Simulation summary

anti-Ruddlesden–Popper Ca<sub>4</sub>As<sub>2</sub>O by HSE06 -> calculated least direct gap 2.19 eV
Fe<sub>5</sub>Ti<sub>3</sub>O<sub>12</sub> in P1 by HSE06 -> calculated least direct gap 1.70 eV
TlBiMg<sub>2</sub>O<sub>6</sub> in R3 by HSE06 -> calculated least direct gap 2.04 eV, calculated band gap with spin-orbit coupling 2.00 eV, calculated least direct gap with spin-orbit coupling 2.03 eV
TlSrLaCuO<sub>5</sub> in P4mm by HSE06 -> calculated least direct gap 2.77 eV, calculated band gap with spin-orbit coupling 1.68 eV